Computed values

Q: What does r²SCAN give for L21 AlZrCo2 (element: H)?
A: The calculated band gap after filling with hydrogen is 0.00 eV.